DFT results

PET-OMat-S (machine-learned potential) gives AlIrNbNi [P4_2/mmc] (remark: without LO-TO splitting) a top zone-centre optical mode of 353 cm-1.
PET-OMat-S (machine-learned potential) gives AgHgNaSeSiTe3 [P1] an enthalpy of formation of -0.30 eV/atom.
r2SCAN gives Al3Pd4Zn [R-3m] an average net Bader charge per Pd atom of -1.48 e, an average net Bader charge per Zn atom of 0.44 e and an average net Bader charge per Al atom of 1.82 e.
r2SCAN gives BRhW [Cmcm] an avg. Im ε_inter for λ from 800 to 2500 nm of 56.
r2SCAN predicts that AlCr4PdS8 [I-4m2] (at T = 600 K) has an upper cut-off frequency enclosing 50% of the integrated spectral thermal conductivity κ(ω) of 53 cm-1 and an upper cut-off frequency enclosing 90% of the integrated spectral thermal conductivity κ(ω) of 155 cm-1.
r2SCAN gives SnZr4 [Imma] a N(EF) with SOC of 0.88 per eV per atom.
r2SCAN+rVV10 gives K3NbBr2Cl6 [C2/m] an E above hull of 72 meV/atom, a cohesive energy per atom of 3.48 eV/atom and a calculated density of 2.55 g/cm³.
r2SCAN+rVV10 shifted to the HSE06 gap predicts that C30H16CuN6O2 [P-1] has a calculated absorption onset relative to the band gap of 0.03 eV, a direct contribution to the absorption coefficient at 589 nm of 8.1 per μm and a photovoltaic efficiency limit of a 0.5 μm film from direct optical transitions of 15.2 %.